Compound, Symmetry, Case, Theory, Remark, Result
MoW₂Nb₆, "C2/m, No. 12", -, r2SCAN, -, unscreened free-electron (Drude) plasma energy 7.15 eV; lowest principal unscreened plasma frequency 6.54 eV; lowest plasmon energy 10.58 eV; Q_LSP (−ε′/ε″) at 633 nm 0.16; solar absorptivity of the opaque material 32 %; visible light transmittance of a 10 nm film 18 %
LiAlC4N4, P-43m, -, WC, -, arithmetic mean of the Voigt and Reuss shear moduli 2.88 GPa; polycrystalline Young's modulus (Hill) 8.33 GPa; elastic stiffness c11 27.16 GPa; elastic stiffness c12 24.19 GPa; elastic stiffness c44 4.48 GPa
NbRbS₃, "Cmc2₁, No. 36", -, r2SCAN+rVV10 shifted to the HSE06 gap, -, theoretical onset energy in excess of the band gap E_g 0.53 eV; photon energy hν at the 10 per micron onset of direct absorption 2.27 eV; coefficient of direct absorption for 589 nm light 6.4 per μm; theoretical maximum power conversion efficiency of a 0.5 μm thick solar cell from direct absorption 17.4 %
LiB2, P6/mmm, (11-21) surface, r2SCAN, -, work function φ 2.81 eV
Pt₂PdMgO₆, "Cmmm, No. 65", "point defect Hᵢ, reservoirs: phases into which the host would decompose", r2SCAN with HSE06 band edges, further charges may be stable, defect formation energy at mid-gap 1.55 eV
NbCdF₆, "Fm3̄m, No. 225", -, LDA, -, formation enthalpy -2.81 eV/atom
VO₂ (vanadium dioxide), "P1̄, No. 2", -, r2SCAN+U and HSE06, -, "ω_LO,max 967 cm^-1"
CuCo₂Hf₃, "Cmmm, No. 65", -, r2SCAN, -, unscreened free-electron (Drude) plasma energy 4.20 eV; lowest principal unscreened plasma frequency 3.96 eV; lowest plasmon energy 15.67 eV; solar absorptivity of the opaque material 48 %; visible light transmittance of a 10 nm film 30 %; spectral width of the indefinite-permittivity range 0.00 eV
Hg₂BrF, "Cm, No. 8", -, r2SCAN+SOC, -, spin-orbit-induced spin splitting in the valence band 15 meV; valence-band spin-splitting coefficient α 0.16 eV Å; conduction-electron spin splitting 20 meV; spin-splitting coefficient α_CB 0.28 eV Å
Bi₂SmO₄I, "P4/mmm, No. 123", -, r2SCAN, -, O quadrupolar coupling magnitude 4.44 MHz; O NQR frequency ν_NQR (highest line) 1.21 MHz; principal EFG component V_zz at the I site 11.2 ×10²¹ V/m²; η_Q(I) 0.00; I quadrupolar coupling magnitude 187 MHz; I NQR frequency ν_NQR (highest line) 56.1 MHz
Pd₄Ca₃Ge₄, "Immm, No. 71", -, r2SCAN, -, formation enthalpy -0.78 eV/atom
amorphous (TiO₂)₀.₇₃(HfO₂)₀.₂₇, -, -, r2SCAN+rVV10, a learned potential made the glass, harmonic c_V at 100 K 0.176 J g⁻¹ K⁻¹; harmonic c_V at 150 K 0.280 J g⁻¹ K⁻¹; harmonic c_V at 200 K 0.364 J g⁻¹ K⁻¹; harmonic c_V at 250 K 0.428 J g⁻¹ K⁻¹; harmonic c_V at 300 K 0.475 J g⁻¹ K⁻¹; harmonic c_V at 400 K 0.536 J g⁻¹ K⁻¹
ScGdRb₂O₄, "P2/c, No. 13", -, HSE06, -, theoretical smallest valence-to-conduction band separation at the same k-point 4.80 eV; theoretical electronic band gap E_g with SOC included 4.75 eV; crystal density 5.61 g/cm³; energy relative to the most stable decomposition products 30 meV per atom
GaNbHfC, "P3̄m1, No. 164", -, r2SCAN, -, density of states at the Fermi energy 0.28 per eV per atom
MoTiSi₂C₄, "P3m1, No. 156", -, r2SCAN+SOC, -, cell volume per atom 11.7 Å^3/atom
rutile magnesium fluoride, "P4₂/mnm, No. 136", point defect Li_Mg, HSE06, further charges may be stable, charge-state transition level (0/+) referenced to the VBM 0.45 eV; charge-state transition level (0/+) under the CBM 9.03 eV; charge-state transition level (−/0) referenced to the VBM 0.92 eV; charge-state transition level (−/0) under the CBM 8.55 eV